Calculations on MgCoO3 (R-3, No. 148) (double counting: following, kelvin: 600) with PBEsol+DMFT at 600 K yield a relative DMFT spectral weight of the magnetic ions at the poorer gap edge (taken as 0 for no gap or a gap set by a wide band) of 78 %.

With PBEsol+DMFT at 600 K, we obtain for CaCrSb (P4/nmm) (double counting: following, kelvin: 600) a relative DMFT spectral weight of the magnetic ions at the poorer gap edge (taken as 0 for no gap or a gap set by a wide band) of 15 %.